Calculations on PbTlTeI (space group R3m) with r2SCAN+rVV10 yield a minimum Pb–Te interatomic distance of 3.13 Å, a minimum Tl–Te interatomic distance of 3.39 Å and a minimum Pb–I interatomic distance of 3.43 Å.
Calculations on LaNaPo$_2$ (space group R$\bar{3}$m) with r2SCAN+rVV10 shifted to the HSE06 gap yield a refractive index in the long-wavelength limit of 2.75, an optical permittivity ε$_{opt}$ of 7.57, a refractive index at 589 nm of 3.23, a long-wavelength Δn of 0.157, a birefringence at 589 nm of 0.284 and a photon energy hν at the 1 per micron onset of direct absorption of 2.61 eV.
With DFT-r2SCAN, we obtain for the (10-11) face of rhombohedral ZnB9N (space group R-3m) (outermost layer 3 B, subsurface B) an out-of-plane displacement of outer boron atoms (positive away from the slab centre) of -0.26 Å.
Calculations on LaRa$_2$PO$_6$ (space group Fm$\bar{3}$m) with SOGGA (remark: without LO-TO splitting) yield an ω$_{max}$(Γ) of 733 cm⁻¹.
Calculations on Sr2LaNbN4 (space group Pmn21) (at 300 K) with DFT-r2SCAN yield a third-order anharmonic force in classically sampled thermal configurations as a percent of the harmonic force of 14, a percent of heat-carrying phonon scattering due to four-phonon processes of 4 and an off-diagonal contribution to lattice thermal conductivity in percent of 3.
Calculations on Pt$_4$PdLa$_2$As$_3$ (space group P$\bar{4}$m2) with DFT-r2SCAN yield an average interband contribution to Im(ε) in the 800–2500 nm range of 23.
With DFT-r2SCAN, we obtain for V$_7$NbC$_8$ (space group Fm$\bar{3}$m) (non-spin-polarized) a volume per atom of 9 Å³ per atom.
With DFT-r2SCAN, we obtain for NaBaP3O9·3H2O (space group P-1) a Ba quadrupolar coupling constant C$_Q$ (absolute value) of 21.6 MHz and a highest Ba NQR frequency of 11.1 MHz.
With r2SCAN+U, we obtain for Pu$_3$NaCs$_4$Br$_{12}$ (space group C2/m) a total magnetic moment per atom of 0.8 μ_B/atom.
Calculations on IrCo$_2$Mn (space group P4/nmm) with DFT-r2SCAN yield a crystallographic density D$_x$ of 11.99 g/cm³, a ΔE vs. competing phases of 110 meV atom⁻¹, a crystal binding energy relative to isolated atoms of 5.08 eV/atom and a density of states at the Fermi level of 0.88 per eV per atom.
Calculations on a film of In(101) on LaB$_6$(111) with r2SCAN+rVV10 yield a W$_{sep}$ of 1.02 J m⁻², a shortest nearest-neighbor distance across the interface of 2.60 Å and a contact potential difference (CPD) of -0.00731 eV.
Calculations on Ta$_3$InO$_9$ (space group Pnma) with DFT-HSE06 yield a calculated lowest direct bandgap of 4.05 eV, a calculated E$_g$^SOC of 3.82 eV and a calculated lowest direct energy gap with spin–orbit effects of 4.02 eV.
Calculations on Ga$_2$Cu$_3$Sc (space group P6$_3$/mmc) with DFT-r2SCAN yield a bulk modulus of 118 GPa.
With HSE06 with spin–orbit coupling, we obtain for AuCu$_3$S$_2$ (space group P1) a Seebeck coefficient S of the undoped material in its most conductive direction at 600 K of 124 uV/K, a Seebeck coefficient S of the undoped material in its most conductive direction at 900 K of -20 uV/K, an intrinsic S at T = 600 K along the principal axis with the second-largest σ of -656 uV/K, an intrinsic S at T = 900 K along the principal axis with the second-largest σ of -449 uV/K, a thermoelectric power of the undoped crystal along its least conducting principal axis at 600 K of 126 uV/K and a thermoelectric power of the undoped crystal along its least conducting principal axis at 900 K of -3 uV/K.
Calculations on SrFe$_3$O$_{13}$P$_3$ (space group P2$_1$/m) (evaluated at temperature T = 300 K) with r2SCAN+U yield a frequency at 50% cumulative lattice thermal conductivity for 100 nm grains of 66 cm⁻¹ and a frequency at 90% cumulative lattice thermal conductivity for 100 nm grains of 218 cm⁻¹.
With DFT-r2SCAN, we obtain for the (10-17) surface of Ca2SeS (space group R-3m) (ending in half a plane of Se over Ca) a specific surface energy of 0.8 J m⁻².